DFT results

r2SCAN+U gives LuNi2O4 (Fd-3m, #227) a partial DOS of Lu 5d states at EF per eV and Lu atom of 0.075, a partial DOS of Lu 4f states at EF per eV and Lu atom of 0.044, a partial DOS of Ni 3d states at EF per eV and Ni atom of 0.47 and a partial DOS of O 2p states at EF per eV and O atom of 0.59. r²SCAN predicts that Pd6SnSbTe (I4mm, #107) has a partial DOS of Te 5p states at EF per eV and Te atom of 0.46. r²SCAN predicts that Ti3Ga2Al (Cmmm) has a partial DOS of Ti 3d states at EF per eV and Ti atom of 1.07, a partial DOS of Ga 4s states at EF per eV and Ga atom of 0.008, a partial DOS of Ga 4p states at EF per eV and Ga atom of 0.15 and a partial DOS of Al 3p states at EF per eV and Al atom of 0.15. r2SCAN+rVV10 gives Y7Te2 (Pnma, #62) a partial DOS of Y 4d states at EF per eV and Y atom of 0.62, a partial DOS of Te 5s states at EF per eV and Te atom of 0.007 and a partial DOS of Te 5p states at EF per eV and Te atom of 0.054. r²SCAN predicts that Y3Rh4B4C3 (I4/mmm, #139) has a partial DOS of Y 4d states at EF per eV and Y atom of 0.19, a partial DOS of Rh 4d states at EF per eV and Rh atom of 0.58, a partial DOS of B 2p states at EF per eV and B atom of 0.13 and a partial DOS of C 2p states at EF per eV and C atom of 0.30. r²SCAN gives Nb2Pd4Au3 (C2/m) a partial DOS of Nb 4d states at EF per eV and Nb atom of 0.82, a partial DOS of Pd 4d states at EF per eV and Pd atom of 0.16 and a partial DOS of Au 5d states at EF per eV and Au atom of 0.093. r²SCAN predicts that Mg2Pt3Cu (Cmmm, #65) has a partial DOS of Pt 5d states at EF per eV and Pt atom of 0.24 and a partial DOS of Cu 3d states at EF per eV and Cu atom of 0.13. r²SCAN predicts that La5In4 (C2/m, #12) has a partial DOS of La 5d states at EF per eV and La atom of 0.73, a partial DOS of La 4f states at EF per eV and La atom of 0.063, a partial DOS of In 5s states at EF per eV and In atom of 0.016 and a partial DOS of In 5p states at EF per eV and In atom of 0.39.